{"compound": "SrCa2Zn", "space_group": "P4mm", "method": "DFT-r2SCAN", "real part of the dielectric function at 633 nm": -9.2, "imaginary part of the dielectric function at 633 nm": 4.8}
{"compound": "CaLa2SiN", "space_group": "P4/mmm", "method": "DFT-r2SCAN", "real part of the dielectric function at 633 nm": 8.1, "imaginary part of the dielectric function at 633 nm": 11}